Computed values

| compound | space group | method | result |
|---|---|---|---|
| V4Hf2C5 | R-3m | PET-OMat-S (machine-learned potential) | unit-cell volume (hexagonal axes) 382.4 Å³; number of atoms in the cell 33 |
| Cu2GePt3 | Cmmm | GGA-PBEsol | cell volume 164.5 Å³; number of atoms in the cell 12; volume per atom 13.71 Å³ |
| PtAg | Pmmn | EAM (force field) | cell volume V (Z = 2) 62.03 Å³ |
| As2Ga6NP3 | Pm | PET-MAD-S 1.6 (machine-learned potential) | unit cell volume 232.2 Å³; number of formula units Z 1; volume per atom 19.35 Å³ |
| TiNi2B2 | I4/mmm | GGA-PBEsol | conventional cell volume 92.75 Å³; number of atoms in the cell 10 |
| AsBa3Bi | P21/c | r²SCAN+rVV10 | unit-cell volume (Z = 4) 830.6 Å³; volume per atom 41.53 Å³ |
| Mo3N4Zr | C2/m | GGA-PBEsol | unit cell volume (Z = 2) 167.1 Å³ |
| EuGeK2Se5 | P21/c | AM05 | unit-cell volume (Z = 4) 1035 Å³ |
| PtSSe5Sn2 | Cm | r²SCAN+D3(BJ) | cell volume (Z = 2) 436.2 Å³; volume per atom 24.23 Å³ |
| Hg3MgSeTe3 | R3m | HISS | cell volume V (hexagonal axes) 788.1 Å³; number of formula units Z 3 |
| Sc2SSe2 | R3m | rev-vdW-DF2 | volume of the conventional unit cell (hexagonal axes) 345.9 Å³; number of atoms in the cell 15 |
| C5GeSi5Sn | P3m1 | GFN1-xTB (tight binding) | cell volume V 156.6 Å³; number of formula units Z 1 |
| SiC2N4 | Pn-3m | B1WC | volume of the unit cell 292.1 Å³; number of atoms in the cell 14; volume per atom 20.87 Å³ |
| AgGe2LaMg | F222 | HSE | volume of the unit cell (20 atoms) 431.0 Å³ |
| BeS5Zn4 | R3m | GGA-PBEsol | unit cell volume (hexagonal axes, 30 atoms) 547.5 Å³ |
| Al3MgRh4 | P4/mmm | r²SCAN | unit cell volume (Z = 1) 108.3 Å³ |